First-principles data

formula, symmetry, system, functional, unrelaxed formation energy [eV], change of net moment [μB]
CoSn, P6/mmm, "neutral Co vacancy, Co-rich", r²SCAN, 0.37, 2.2